Calculated properties

Task: estimate the MACE-MPA-0 (machine-learned potential) result for wurtzite GaP in P63mc.
Answer: unit-cell volume 83.96 Å³ and number of atoms in the cell 4

Task: estimate the DFT-r2SCAN result for Mg6PtSn2 in Immm.
Answer: unit-cell volume 432.0 Å³, number of atoms in the cell 18 and volume per atom 24.00 Å³

Q: What does DFT-PBE give for BCu3V3 in Fd-3m?
A: The unit-cell volume is 1365 Å³ and the number of atoms in the cell is 112.

Task: estimate the DFT-r2SCAN result for RuV2 in I4/mmm.
Answer: unit-cell volume (6 atoms) 79.40 Å³

Q: What does DFT-PBEsol give for Pt7Sn3 in C2/m?
A: The unit-cell volume is 332.4 Å³ and the number of formula units Z is 2.

Task: estimate the DFT-r2SCAN result for Au6In in R-3.
Answer: unit-cell volume (hexagonal axes, 21 atoms) 383.2 Å³

Q: What does DFT-PBEsol give for Cd3HgTe4 in P3m1?
A: The unit-cell volume (8 atoms) is 274.1 Å³.

Task: estimate the r2SCAN+rVV10 result for C8H8N2O2S4Zn in P-1.
Answer: unit-cell volume (50 atoms) 599.5 Å³

Task: estimate the r2SCAN+U result for Ba3VO3(BO3) in P-1.
Answer: unit-cell volume 392.3 Å³ and number of formula units Z 2

Task: estimate the DFT-PBEsol result for Rh4ScTe4Y3 in P-43m.
Answer: unit-cell volume 262.2 Å³ and number of formula units Z 1

Task: estimate the r2SCAN+rVV10 result for Cr3Fe3Ir2N2 in Fmmm (remark: doubtful: the run may have ended in a false, metastable or unconverged electronic or spin state).
Answer: unit-cell volume 467.5 Å³, number of formula units Z 4 and volume per atom 11.69 Å³

Task: estimate the PBE+D3 result for CuPt-type AlInP2.
Answer: unit-cell volume (hexagonal axes) 278.2 Å³, number of formula units Z 3 and volume per atom 23.19 Å³